Calculated properties

Task: estimate the r2SCAN+U+rVV10 result for triclinic C2H9CoNO7P2 (space group P-1, no. 2).
Answer: electric field gradient V_zz at N -0.50 ×10²¹ V/m², asymmetry parameter of the electric field gradient at N 0.37, abs(C_Q) for N 0.247 MHz, max. NQR freq. (N) 0.208 MHz, electric field gradient V_zz at Co 8.94 ×10²¹ V/m² and asymmetry parameter of the electric field gradient at Co 0.65